Computed values

## UAl3 (space group Pm-3m)
r²SCAN results
magnetic moment: 0.00 μB/formula unit

## tetragonal Y2HfSi (yttrium hafnium silicide) (space group I4/mmm)
r²SCAN results
magnetic moment: 0.00 μB/formula unit

## monoclinic Li4Cr3CoO8 (lithium chromium cobalt oxide) (space group P2)
r²SCAN results
remark: another spin order may be lower
magnetic moment: 2.99 μB/formula unit

## monoclinic N2H8NaAgZn4F12 (space group Pm)
r²SCAN results
magnetic moment: 0.00 μB/formula unit

## rhombohedral CoLa2SrBaTe2O12 (space group R3)
GGA-PBEsol results
remark: another spin order may be lower
magnetic moment: 3.00 μB/formula unit

## orthorhombic Zr5Al13Ge2 (zirconium aluminum germanide) (space group Immm)
r²SCAN results
magnetic moment: 0.00 μB/formula unit

## tetragonal YFe2B2 (yttrium iron boride) (space group I4/mmm)
GGA-PBE results
magnetic moment: 1.32 μB/formula unit

## NaSiTe2 (space group P-1)
r2SCAN+rVV10 results
magnetic moment: 0.00 μB/formula unit